{"compound": "fluorite-type AuGa2", "method": "revPBE", "volume of the conventional unit cell (Z = 4) [Å³]": 251.3}
{"compound": "wurtzite aluminum nitride", "method": "PBE+D3(BJ)", "unit cell volume [Å³]": 41.89, "number of formula units Z": 2}
{"compound": "sodium orthovanadate", "space_group": "I-42m, No. 121", "method": "r²SCAN", "unit cell volume [Å³]": 235.5, "number of formula units Z": 2}
{"compound": "Sn5Si2C", "space_group": "P3m1", "method": "PET-OMAD-S (machine-learned potential)", "cell volume V [Å³]": 204.8, "number of atoms in the cell": 8}
{"compound": "La6Ge3I5", "space_group": "C2/m, No. 12", "method": "GGA-PBE", "volume of the conventional unit cell (28 atoms) [Å³]": 1049}
{"compound": "hafnium silicon selenide", "space_group": "P4/nmm, No. 129", "method": "PBE+D3(BJ)", "unit-cell volume [Å³]": 106.1, "number of atoms in the cell": 6, "volume per atom [Å³]": 17.68}
{"compound": "RuRh2Al3", "space_group": "P-3m1, No. 164", "method": "GGA-PBEsol", "volume of the conventional unit cell [Å³]": 78.50, "number of atoms in the cell": 6, "volume per atom [Å³]": 13.08}
{"compound": "InAsS2", "space_group": "C2/m", "method": "r²SCAN", "volume of the conventional unit cell (Z = 4) [Å³]": 408.3}
{"compound": "Na3PS2Se2", "space_group": "Fmm2", "method": "GGA-PBE", "unit cell volume [Å³]": 759.9, "number of atoms in the cell": 32}
{"compound": "MoSi2-type Ti2Pd", "space_group": "I4/mmm", "method": "vdW-DF3-opt2", "conventional cell volume [Å³]": 94.68, "number of atoms in the cell": 6, "volume per atom [Å³]": 15.78}
{"compound": "WSe3", "space_group": "Pm-3m", "method": "vdW-DF-cx", "cell volume (Z = 1) [Å³]": 118.4, "volume per atom [Å³]": 29.60}
{"compound": "magnesium metasilicate", "space_group": "Ibam, No. 72", "method": "SevenNet-0 (machine-learned potential)", "unit cell volume [Å³]": 575.4, "number of formula units Z": 8, "volume per atom [Å³]": 14.39}